DFT results

DFT-HSE06 gives vacancy-ordered double perovskite Rb2PtCl6 a cell volume (36 atoms) of 1043 Å³ and a volume per atom of 28.96 Å³. r2SCAN+rVV10 gives Mo3S2Se4 (P-3m1) a conventional cell volume of 177.1 Å³ and a number of formula units Z of 1. DFT (LDA) gives normal spinel Mg2SnO4 (Fd-3m) a unit cell volume of 615.0 Å³ and a number of atoms in the cell of 56. DFT-PBE gives CsRbClBr (P4/mmm) a volume of the conventional unit cell of 176.1 Å³, a number of formula units Z of 1 and a volume per atom of 44.03 Å³. DFT-PBEsol gives TiNbAl2 (Pmn21) a cell volume V of 128.9 Å³ and a number of atoms in the cell of 8. DFT-PBE gives WC-type NbN (P-6m2) a cell volume of 21.73 Å³ and a number of formula units Z of 1. DFT-PBEsol predicts that Au2InSn (R3m) has a unit-cell volume (hexagonal axes, 12 atoms) of 269.8 Å³ and a volume per atom of 22.48 Å³. DFT-r2SCAN predicts that K2YIO6 (Fm-3m) has a conventional cell volume of 556.8 Å³ and a number of atoms in the cell of 40.